Simulation summary

Calculations on the Al_Hf–Ta_Hf complex in ordered Hf0.5Zr0.5O2 (space group Pc) (alloy with ordered site occupancy) with HSE (remark: the host may rearrange around Al_Hf–Ta_Hf(+2); shallow levels aren't counted) yield a highest stable charge of 2 e.

With HSE, we obtain for the O_P–Vac_Ga complex in gallium phosphide (remark: shallow levels aren't counted) a highest stable charge of 0 e and a lowest stable charge of -2 e.